FeGeF₆ (R3̄) / DFT-r2SCAN (remark: doubtful: the run may have ended in a false, metastable or unconverged electronic or spin state) / computed band gap 0.0 eV
CePb₂KBr₈ (P2/m) / r2SCAN+U / computed band gap 2.1 eV
SnNi₃Pt₄ (I4/mmm), spins ferromagnetic / optPBE-vdW / computed band gap 0.0 eV
Ba4SnBi4 (P42/nmc) / DFT-HSE06 / computed band gap 0.1 eV
TaNaF₆ (P4₂/mcm) / DFT-HSE06 / computed band gap 8.5 eV
IrAsTe (Pmn21), (100) surface, 5.9 Å film / DFT-r2SCAN / computed band gap 0.0 eV
HfGa₂O₅ (Cmcm) / DFT-HSE06 / computed band gap 5.2 eV
stannite-type ZnCu₂GeTe₄, -4.5% uniaxial strain along [110], other dimensions held / DFT-PBEsol / computed band gap 0.0 eV
Na2UZr2Se6 (C2/m) / DFT-HSE06 / computed band gap 0.0 eV
Sr2MgAu3Al4 (P-4m2) / DFT-r2SCAN / computed band gap 0.0 eV
ThCs₂BrCl₄I (I4mm) / optB88-vdW / computed band gap 3.8 eV
AuKSe(010) surface (Cmcm), 16.3 Å film / DFT-HSE06 / computed band gap 2.8 eV
CoZr₅ (P4/mmm), on the lattice of Ti5Co / DFT-PBEsol / computed band gap 0.0 eV
Al₄InSb₅ (Imm2), +3% biaxial strain in the (001) plane, other dimensions held / r2SCAN+SOC / computed band gap 0.9 eV
Mg2Rh3Ir3B4 (Pm) / DFT-r2SCAN / computed band gap 0.0 eV
CdTlTeCl (P3m1) / r2SCAN+rVV10 / computed band gap 2.1 eV